KGdS2 (R-3m, #166) (at T = 600 K) was studied in r2SCAN+rVV10, where its lattice contribution to the thermal conductivity equals 2.3 W/m-K, its monoisotopic lattice thermal conductivity equals 2.4 W/m-K, its κ_lat (grain size 100 nm) equals 1.9 W/m-K, its lattice contribution to the thermal diffusivity equals 1.5 mm²/s, its volumetric specific heat at constant volume equals 1.56 MJ/(m³ K) and its anharmonic phonon linewidth as a percentage of phonon frequency (weighted by heat capacity) equals 3.3. CaMn3O5 (P21/m) was studied in r2SCAN+U, where its formation energy relative to the convex hull equals 33 meV atom⁻¹ and its volumetric mass density equals 4.78 g/cc. Ni9CuZn2 (P4/mmm, #123) was studied in r2SCAN meta-GGA, where its net magnetization equals 0.39 μ_B/atom. Ca2Cu3O5 (Cmmm) was studied in HSE06 hybrid DFT, where its calculated band gap equals 2.77 eV. AgRuF7 (P2_1/c, #14) was studied in r2SCAN meta-GGA, where its ⟨V_Bader⟩(Ag) equals 15.6 Å^3, its ⟨V_Bader⟩(Ru) equals 9.4 Å^3 and its ⟨V_Bader⟩(F) equals 14.5 Å^3. Within r2SCAN + spin-orbit coupling, Co5PdPt6 (Cmmm, #65) is found to have a spin magnetisation of 0.92 T. NbRuRhAl (P4mm) was studied in r2SCAN meta-GGA, where its D(E) averaged from about 0.2 eV below to about 0.2 eV above E_F equals 0.601 states/eV per atom and its mean carrier speed at the Fermi energy equals 4.301 10⁵ m/s. Within r2SCAN meta-GGA, Fe0.78B0.13Ta0.09 glass (remark: a learned potential made the glass; this method failed its lab check) is found to have a vibrational thermal conductivity κ_vib (300 K) of 0.75 W/m-K. Si2BAs (I-42d, #122) was studied in r2SCAN + spin-orbit coupling (remark: The undoped crystal's own electrons and holes change the coefficient by 10 μV/K or more up to 10¹⁸ per cm³ at 300 K, up to 10¹⁹ at 600 K and up to 10²⁰ at 900 K, and the second set's often at heavier doping and lower temperature too. Those values hang on the gap, and on giving electrons and holes the same relaxation time. r2SCAN usually makes a gap too narrow. HSE06 gives these bands a gap of 0.58 eV), where its intrinsic a-axis conductivity per unit relaxation time (σ_a/τ) at room temperature equals 0.029 ×10¹⁸ per Ω m s, its intrinsic a-axis conductivity per unit relaxation time (σ_a/τ) at T = 600 K equals 0.89 ×10¹⁸ per Ω m s, its intrinsic a-axis conductivity per unit relaxation time (σ_a/τ) at T = 900 K equals 3.7 ×10¹⁸ per Ω m s, its c-axis electrical conductivity per relaxation time σ/τ of the undoped material at room temperature equals 0.011 ×10¹⁸ per Ω m s, its c-axis electrical conductivity per relaxation time σ/τ of the undoped material at 600 K equals 0.33 ×10¹⁸ per Ω m s and its c-axis electrical conductivity per relaxation time σ/τ of the undoped material at 900 K equals 1.4 ×10¹⁸ per Ω m s. Within r2SCAN+rVV10 shifted to the HSE06 gap, Rb2Ag2BaCl6 (C2/m, #12) is found to have an index of refraction at 589 nm for light polarized 4° from the c-axis of 1.68, a refractive index n along [010] at λ = 589 nm of 1.68 and a refractive index at 589 nm nearly normal to the bc plane of 1.74. amorphous aluminum silicon oxynitride (Al0.76Si0.24O0.679N0.627) was studied in r2SCAN+rVV10 (remark: a learned potential made the glass; this method failed its lab check; its conductivities tend to be low), where its κ_AF(300 K) equals 1.44 W/m-K and its D_th at room temperature equals 0.620 mm²/s. ZrAu (P4/nmm, #129) was studied in r2SCAN meta-GGA, where its Zr 4d partial density of states at the Fermi level per eV per Zr atom equals 0.65 and its Au 5d partial density of states at the Fermi level per eV per Au atom equals 0.048. C4H14ClErO9 (C2/c, #15) was studied in r2SCAN+rVV10, where its bulk-to-shear modulus ratio equals 2.22, its speed of sound (longitudinal) equals 4.62 km s⁻¹, its transverse acoustic velocity equals 2.45 km s⁻¹, its Debye-averaged speed of sound equals 2.74 km s⁻¹, its Debye temperature θ_D equals 389 K and its minimum lattice thermal conductivity equals 1.2 W/m-K. Within r2SCAN meta-GGA, PtCuZn (P3m1, #156) is found to have a worst-axis ρ_0λ of 14.5 ×10⁻¹⁶ Ω m². Ag on Te's site in Ag2TeS3 (Cc) (in the growth that favours it most) was studied in r2SCAN with HSE06 band edges, where its formation energy (E_F = E_g/2) equals 1.56 eV. Within r2SCAN meta-GGA, Pd12Cu3In (P4/mmm, #123) is found to have a Pd 4d partial density of states at the Fermi level per eV per Pd atom of 1.11, a Cu 3d partial density of states at the Fermi level per eV per Cu atom of 0.19, an In 5s partial density of states at the Fermi level per eV per In atom of 0.15 and an In 5p partial density of states at the Fermi level per eV per In atom of 0.23. Within r2SCAN+rVV10, MoSi2(110) grown on Fe2O3(0001) is found to have a minimum distance across the interface d_min of 1.73 Å and an interface dipole Δ of 0.53 eV. Mg6AgGa3 (P2_1/m, #11) was studied in r2SCAN meta-GGA, where its Drude plasma frequency equals 4.79 eV, its √⟨v_F²⟩ equals 7.35 ×10⁵ m/s, its bulk resistivity × electron mean free path equals 17.0 ×10⁻¹⁶ Ω m², its ω_p,min equals 4.25 eV, its ω_p,max equals 5.16 eV and its figure of merit ρλ along the optimal transport axis equals 14.6 ×10⁻¹⁶ Ω m². Ca4PtO6 (R-3c, #167) was studied in r2SCAN meta-GGA, where its electron effective mass equals 2.90 mₑ. WSn2S4Se2 (C2/m, #12) was studied in r2SCAN+rVV10, where its formation enthalpy equals -0.46 eV atom⁻¹. Within r2SCAN meta-GGA, a (012)-oriented CaBiAlTiO6 surface (Pc, #7) is found to have a specific surface energy of 1.12 J/m2. Within r2SCAN meta-GGA, Sc2SnC (P63/mmc) is found to have a R at λ = 450 nm of 43 %, a R at λ = 550 nm of 54 %, a R at λ = 633 nm of 57 % and a R at λ = 650 nm of 57 %. Be2SnGePAs3 (P1) (at 1.5 GPa) was studied in GLLB-SC, where its electron effective mass equals 0.33 mₑ. MgTiRhIn (F-43m, #216) was studied in r2SCAN meta-GGA, where its r²SCAN energy gap without spin-orbit interaction equals 0.63 eV. The Lu_{Sc} defect in ScCrS3 (R-3, #148) (on 1 of 6 sublattice sites) was studied in HSE06 hybrid DFT, where its calculated largest spacing between adjacent energy levels near the Fermi level equals 1.777 eV, its calculated energy gap between occupied and unoccupied states equals 1.777 eV, its total spin magnetic moment of the cell equals 18 μ_B and its largest local magnetic moment (spin contribution) equals 3.037 μ_B. In experiments on Bi2Ti2O7 (Fd-3m), the band gap is 2.9 eV (powder). Within HSE06 with spin-orbit coupling, Bi2Ti2O7 (Fd-3m) is found to have a calculated band gap of 3.38 eV. Within SevenNet-l3i5 (machine-learned potential), PdAuAg (I4mm, #107) is found to have a lowest Γ-point phonon frequency excluding acoustic modes (imaginary reported as negative) of 89.05 cm-1. HfTe4 (P2_1/m, #11) was studied in HSE06 hybrid DFT, where its volume per atom equals 37.1 Å³/atom. Within HSE06 hybrid DFT, NaPdIO6 (P312, #149) is found to have a calculated band gap of 3.34 eV. CaAgAu (Pnma) was studied in r2SCAN meta-GGA, where its R at λ = 450 nm equals 61 %, its R at λ = 550 nm equals 64 %, its R at λ = 633 nm equals 62 % and its R at λ = 650 nm equals 61 %. Within r2SCAN+rVV10, K3TaTe2Se2 (Pnma, #62) is found to have a K_0 of 16 GPa. Within r2SCAN+rVV10 shifted to the HSE06 gap, Ca2LaUS6 (R3) is found to have an energy at which direct absorption first reaches 1 per micrometre of 3.36 eV, a calculated absorption edge offset above E_g of 0.54 eV, an energy at which direct absorption first reaches 10 per micrometre of 3.45 eV, a direct absorption coefficient at 589 nm of 0.00 per μm and an ideal solar cell efficiency for a 0.5 μm thick absorber with direct absorption only of 2.5 %.